{"compound": "Ti3Pd5/ZnO (10-10) stack", "method": "DFT-r2SCAN", "areal energy density of the interface [J m-2]": -1.92}
{"compound": "PtGa2/c-BN (001) stack", "method": "DFT-r2SCAN", "areal energy density of the interface [J m-2]": 4.38}
{"compound": "Zr3Si2/AlAs (110) stack", "method": "DFT-r2SCAN", "areal energy density of the interface [J m-2]": 0.92}
{"compound": "Na on AlAs(001)", "method": "DFT-r2SCAN", "areal energy density of the interface [J m-2]": -0.235}
{"compound": "Ru2Si on CdS(000-1)", "method": "DFT-r2SCAN", "areal energy density of the interface [J m-2]": 1.46}
{"compound": "Ti3Pd5 on 3C-SiC(110)", "method": "DFT-r2SCAN", "areal energy density of the interface [J m-2]": 2.13}
{"compound": "VCoSi/AlGaN2 (000-1) stack", "method": "DFT-r2SCAN", "areal energy density of the interface [J m-2]": 1.93}
{"compound": "NiBi2/ZnO (10-10) stack", "method": "DFT-r2SCAN", "areal energy density of the interface [J m-2]": 1.03}